Calculations on Al2IrO5 (C2/c) with r2SCAN meta-GGA yield a magnetic moment per formula unit of 0.00 μB.
With r²SCAN+rVV10, we obtain for K2Mg3SiAs4 (C222) a magnetic moment of 0.00 μB per formula unit.
With TM, we obtain for Ca3FeRuO8 (R3m) (remark: another spin order may be lower) a magnetic moment per formula unit of 2.00 μB.
Calculations on NaNb3O5F6 (P6_322) with r²SCANh yield a net moment of 0.00 μB per formula unit.
With r²SCAN+rVV10, we obtain for BiCdSe (R-3m) a magnetic moment of 0.00 μB/formula unit.
With r2SCAN meta-GGA, we obtain for AlAsO4 (I41md) a magnetic moment of 0.00 μB/formula unit.
With r2SCAN meta-GGA, we obtain for Sc2TiAs3 (I4/mmm) a magnetic moment of 0.00 μB/formula unit.
Calculations on Y5ScAl4 (P4/mmm) with r2SCAN meta-GGA yield a magnetic moment of 2.15 μB/formula unit.
With r²SCAN+rVV10, we obtain for MgCrO4·5H2O (P-1) a total spin moment of 0.00 μB/formula unit.
With r2SCAN meta-GGA, we obtain for ytterbium(II) fluoride (P4_2/mnm) a total magnetic moment of 0.00 μB per formula unit.
With r2SCAN meta-GGA, we obtain for La9Mn2I8 (P-3m1) a magnetic moment of 0.00 μB per formula unit.
Calculations on Sn3Ge (P-4m2) with r2SCAN meta-GGA yield a total spin moment per formula unit of 0.00 μB.
With GGA-PBEsol, we obtain for PdZnBi (F-43m) a total spin moment per formula unit of 0.00 μB.
Calculations on Hf2Ta4C5 (P3_112) with r2SCAN meta-GGA yield a total magnetic moment of 0.00 μB/formula unit.
Calculations on SrPdGa3 (Cmcm) with GGA-PBEsol yield a net moment of 0.00 μB per formula unit.
Calculations on RbCoBiCl6 (P312) with DFT-LDA (remark: another spin order may be lower) yield a net magnetic moment of 3.00 μB/formula unit.